DFT results

Calculations on carobbiite (KF) with PBEsol yield a volume of the conventional unit cell (Z = 4) of 148.8 Å³.
Calculations on Hf₂Mo₂S₃Te₅ (No. 6) with r²SCAN+D3(BJ) yield a cell volume V of 301.7 Å³ and a number of formula units Z of 1.
With r²SCAN+rVV10, we obtain for Cs₂Zn₃SnAs₄ (No. 132) a unit cell volume (20 atoms) of 532.8 Å³.
With MACE-MPA-0 (machine-learned potential), we obtain for Sc₂Os₃Co (No. 166) a volume of the conventional unit cell (hexagonal axes) of 289.0 Å³, a number of formula units Z of 3 and a volume per atom of 16.06 Å³.